Calculated properties

Crystal, Space group, Method, Remark, Result
YPt2InBi, "P4/nmm, #129", PET-MAD-S 1.6 (machine-learned potential), doubtful: it relaxed to a cell whose proportions differ from the given one's by over 8%, cell volume V 237.6 Å³; number of formula units Z 2; volume per atom 23.76 Å³
Lu2SbBi, "R-3m, #166", DFT (PBEsol), -, cell volume (hexagonal axes) 335.1 Å³; number of atoms in the cell 12; volume per atom 27.92 Å³
KLi2Cu3As2, "R-3m, #166", r2SCAN+rVV10, -, unit-cell volume (hexagonal axes) 433.2 Å³; number of formula units Z 3; volume per atom 18.05 Å³
Fe3Pd12Ga, "P4/mmm, #123", r2SCAN meta-GGA, -, unit-cell volume (16 atoms) 231.2 Å³
Mn3Ir, "Pm-3m, #221", MACE-MPA-0 (machine-learned potential), -, unit cell volume 49.32 Å³; number of atoms in the cell 4; volume per atom 12.33 Å³
Hg2ZrS2, "P-3m1, #164", r2SCAN+rVV10, -, unit cell volume 125.5 Å³; number of atoms in the cell 5
EuPtGe3, "I4mm, #107", DFT (PBEsol), -, conventional cell volume 196.1 Å³; number of formula units Z 2
ferberite (iron tungstate), -, r2SCAN+rVV10, -, cell volume 130.7 Å³; number of atoms in the cell 12
RbKNaAgF6, F-43m, DFT-LDA, -, cell volume V 584.1 Å³; number of formula units Z 4
CrTi2N3, "I4/mmm, #139", r2SCAN meta-GGA, -, volume of the unit cell (12 atoms) 111.5 Å³
AgIrF7, "Pnma, #62", r2SCAN0, -, volume of the conventional unit cell 557.6 Å³; number of atoms in the cell 36
LaAlH6, "R-3m, #166", HSE06 hybrid DFT, -, unit cell volume (hexagonal axes) 230.4 Å³; number of atoms in the cell 24; volume per atom 9.600 Å³
CsAgAl2Br8, P-3, r2SCAN+rVV10, -, cell volume (12 atoms) 377.3 Å³; volume per atom 31.44 Å³
C10H4Cl4N2O2, C2/c, r2SCAN+rVV10, -, unit cell volume 1149 Å³; number of formula units Z 4
LiTi2Ir3, "P4/mmm, #123", DFT (PBEsol), -, volume of the unit cell 82.25 Å³; number of formula units Z 1; volume per atom 13.71 Å³
polar orthorhombic hafnium oxide, "Pca21, #29", SevenNet-l3i5 (machine-learned potential), -, unit cell volume 135.3 Å³; number of atoms in the cell 12